Computed values

C14H14N4Se6 (space group P-1)
functional: r2SCAN+D3(BJ)-ATM
unit-cell volume: 427.4 Å³
number of atoms in the cell: 38

iron gallium boride Fe₂GaB₂ (space group #65)
functional: r2SCAN meta-GGA
unit-cell volume: 91.39 Å³
number of formula units Z: 2